DFT results

Formula, Space group, Method, Remark, Result
GdNiGe, P63/mmc, SCAN+rVV10, another spin order may be lower, total magnetic moment 7.30 μB/formula unit
rhombohedral Ac₂IrHg, "R3m, no. 160", r²SCAN, -, total spin moment 0.00 μB per formula unit